r²SCAN run on Hf3BN2(10-12) (P-3m1) finished: surface energy = 1.64 J/m²
HSE06 run on Hf4Fe3Co (P4/mmm) (remark: doubtful: the cell isn't fully relaxed) finished: E_f = -0.10 eV per atom